Simulation summary

Formula & Symmetry & Functional & Remark & Result \\
\hline
MnFeAl₂ & Fm3̄m & HSE12s & - & unit cell volume (Z = 4) 234.6 Å³ \\
In₃GaTe₂Se₂ & F222 & PET-MAD-S 1.6 (machine-learned potential) & - & unit cell volume 955.5 Å³; number of atoms in the cell 32 \\
NaCaCO3F & P-6m2 & SevenNet-0 (machine-learned potential) & - & unit cell volume (7 atoms) 97.07 Å³; volume per atom 13.87 Å³ \\
spinel cobalt chromite & Fd3̄m & r²SCAN & - & unit cell volume (56 atoms) 575.1 Å³ \\
Y3IrAl5 & P-62m & r²SCAN & - & unit cell volume 184.8 Å³; number of formula units Z 1 \\
perovskite MgCNi₃ & - & PBE & - & unit cell volume 56.04 Å³; number of atoms in the cell 5 \\
Li3N & P6/mmm & r²SCAN & - & unit cell volume (4 atoms) 43.51 Å³; volume per atom 10.88 Å³ \\
Li3Y(BO3)2 & P21/c & r²SCAN & - & unit cell volume 490.1 Å³; number of atoms in the cell 48; volume per atom 10.21 Å³ \\
VHf2Se6 & P-31m & rVV10 & - & unit cell volume (9 atoms) 217.0 Å³ \\
LaBiS₃ & P2₁/c & r2SCAN+rVV10 & - & unit cell volume 519.2 Å³; number of atoms in the cell 20 \\
La₃Sb₂Se & P3̄m1 & r²SCAN & - & unit cell volume 197.9 Å³; number of atoms in the cell 6 \\
InBi (indium bismuthide) & P2₁/m & r²SCAN & - & unit cell volume (Z = 6) 362.5 Å³; volume per atom 30.21 Å³ \\
Pt (platinum) & - & WC & - & unit cell volume (4 atoms) 60.97 Å³ \\
Pd₅Pt₆Al & Immm & r²SCAN & - & unit cell volume (Z = 2) 358.1 Å³ \\
RhPdZnGa & P4mm & r²SCAN & - & unit cell volume 55.00 Å³; number of atoms in the cell 4 \\
Ba₂NbSnO₆ & I4/m & MACE-MPA-0 (machine-learned potential) & doubtful & unit cell volume (Z = 2) 297.2 Å³; volume per atom 14.86 Å³ \\